Simulation summary

[r2SCAN+U] delafossite FeAgO2 [R-3m, rhombohedral]: total magnetic moment per formula unit = 0.00 μB
[r2SCAN+rVV10] SiSeS [Ima2, orthorhombic]: total magnetic moment per formula unit = 0.00 μB